DFT results

Q: What does r²SCAN+rVV10 give for hexagonal Nb1 S2 Sn1 (P6₃/mmc, No. 194)?
A: The cell volume V (8 atoms) is 167.0 Å³ and the volume per atom is 20.88 Å³.